Computed values

Ga2SeS (Cm), sheet, 2 layers / r²SCAN+D3(BJ) / energy of cleavage: 0.27 J/m²
PtAu₂ (I4/mmm, no. 139) / r2SCAN / ⟨ε2^inter⟩ (800–2500 nm): 21
Zr5C4 (R-3m) / r²SCAN-L / density of electronic states g(E) within roughly 0.2 eV on either side of the Fermi level: 0.434 states/eV per atom
K₄SnO₄(-113) (P-1, no. 2), top layer O, then K / r2SCAN / outward displacement of the outermost O atoms relative to the slab centre: -0.38 angstrom